First-principles data

Within r2SCANh, Cd3Be3Se4Te2 (space group P3m1) is found to have a calculated energy gap of 1.4 eV.

Within r2SCAN+rVV10, potassium chromium uranium selenide (K2CrU2Se6) (space group C2/m) is found to have an average QTAIM charge of K of 0.81 e, an average QTAIM charge of Cr of 1.27 e, an average QTAIM charge of U of 1.92 e and an average QTAIM charge of Se of -1.12 e.

MnNi2 (space group Immm) was studied in DFT-r2SCAN, where its ρ equals 8.38 g/cm^3, its E_hull (compound itself excluded from the hull) equals 105 meV atom⁻¹, its cohesive energy of the solid equals 4.31 eV atom⁻¹ and its total DOS at the Fermi energy equals 0.90 per eV per atom.

Within Boltzmann equation in r2SCAN+rVV10, calcium copper oxide (CaCu2O4) (space group I41/a) is found to have a relative coherence contribution to the lattice thermal conductivity at 300 K (BTE, r2SCAN) of 1.69 %, a ratio of κL in the most conductive direction to that in the least conductive at 300 K (Boltzmann transport, r²SCAN) of 1.30, a smallest principal value of the lattice thermal conductivity tensor at 300 K from the Boltzmann transport equation with r²SCAN of 17.04 W m⁻¹ K⁻¹, a mean fractional phonon linewidth at T = 300 K from r²SCAN Boltzmann transport calculations of 0.89 % and an average lattice thermal conductivity at 300 K from the Boltzmann transport equation with r2SCAN of 18.72 W m⁻¹ K⁻¹.

Within DFT-r2SCAN, niobium cobalt antimonide (Nb6Co9Sb8) (space group F-43m) is found to have a cell volume per atom of 18 Å³/atom.

cubic LaPt2(110) on rhombohedral SrCN2(01-12) was studied in r2SCAN+rVV10 with HSE06 band edges (remark: this method failed a lab check: a barrier's change between two metals on one substrate), where its electron injection barrier equals 1.75 eV and its hole injection barrier equals 2.66 eV.

platinum ruthenium nickel germanide (PtRu2NiGe4) (space group Pm) was studied in PBEsol+DMFT, where its maximum dynamically screened moment of a d shell in the paramagnetic state equals 0.092 μ_B and its maximum instantaneous local moment of a d shell equals 1.463 μ_B.

Within PET-OMAD-S (machine-learned potential), titanium aluminum germanide (Ti4AlGe) (space group I422) is found to have a G_VRH of 59.82 GPa, a modulus of elasticity (Hill average) of 152.3 GPa, a stiffness matrix element C11 of 165.8 GPa, a stiffness matrix element C12 of 85.72 GPa, a stiffness matrix element C13 of 73.21 GPa and a stiffness matrix element C33 of 212.5 GPa.

As measured, Ni on BeO has a work of adhesion of 0.965 J/m² (liquid metal, sessile drop). the BeO(10−10)–Ni(001) interface was studied in r2SCAN+rVV10 (remark: this method failed a lab check: a work of adhesion's change between two substrates), where its work of separation equals 1.11 J/m2, its work of adhesion (limited to the metal's work of cohesion) equals 1.11 J/m2 and its contact angle (CA) equals 128 deg.

Within DFT-HSE06, Cs2AgF5 (space group P4/mmm) is found to have a maximum absolute local magnetic moment on F (atomic-sphere integration) of 0.11 μ_B.

Mn4SnO8 (space group C2/m) was studied in r2SCAN+U, where its per-atom electron population of the occupied O(2p) states equals 5.1 and its barycentre of the filled part of the O 2p band referenced to the valence band edge Ev equals -3.07 eV.

Sr3Pd2Al9 (space group Immm) was studied in DFT-r2SCAN, where its average QTAIM charge of Sr equals 1.28 e, its average QTAIM charge of Pd equals -2.13 e and its average QTAIM charge of Al equals 0.05 e.

Within DFT-r2SCAN, Eu2NiH6 (space group I4/mmm) is found to have a cell volume per atom of 10 Å³/atom.

FePdTeO6 (space group P42nm) was studied in r2SCAN+U, where its cell volume per atom equals 11 Å³/atom.

Al7P5As2 (space group R3m) was studied in DFT-r2SCAN, where its effective mass of electrons equals 0.33 m0.

Within DFT-r2SCAN, Mo5B2As (space group I4/mcm) is found to have a resistivity × MFP, worst axis of 10.1 ×10⁻¹⁶ Ω m².